compound	space group	system	functional	remark	result	lab value
rutile tin dioxide	P42/mnm	+0.5% uniaxial strain along [001]	AM05	without LO-TO splitting	top zone-centre optical mode 717 cm^-1	unstrained SnO2 (rutile, P42/mnm): highest zone-centre phonon = 782 cm⁻¹ (single crystal, B2g)
tetragonal Hf2Ta5Ga	P4/mmm	-	r2SCAN meta-GGA	-	E_form -0.12 eV atom⁻¹	-
triclinic Sr2Re3O12Cl	P-1	-	HSE06, on the structure from r2SCAN, of the electrons alone, at long wavelengths	-	HSE06 refractive index 1.600; birefringence at the HSE06 level 0.042	-
tetragonal Rb2CF6	P-4	-	r2SCAN meta-GGA	-	net spin moment 0.00 Bohr magnetons per atom	-
trigonal SrMnIrO6	P312	transition: Néel	PBE force theorem	-	Curie–Weiss temperature from the magnetic force theorem -495 K; force-theorem magnon bandwidth 222 meV; speed of spin waves within the force-theorem approach 16.2 km s⁻¹	-
cubic Ba2MnTeO6	Fm-3m	-	G₀W₀@r2SCAN	-	minimum spin-conserving direct band gap (r2SCAN+G0W0) 2.33 eV; CBM spin splitting (G0W0, r²SCAN starting point) 0.00 eV; Eg (G0W0/r2SCAN) 2.33 eV; exchange splitting of the valence band maximum from G₀W₀ on top of r²SCAN 0.00 eV	-
orthorhombic Ba2BiInTe5	Cmc21	-	r2SCAN+rVV10	-	density 6.20 g cm⁻³; energy above the convex hull of competing phases -23 meV atom⁻¹; cohesive energy Ec 3.64 eV atom⁻¹	-
cubic Mo3Ag	Pm-3m	on the lattice of Mo3Ni	DFT (PBEsol)	-	mean nearest-neighbour distance 2.709 Å; mean distance between the silver site and the 12 closest atoms 2.709 Å	-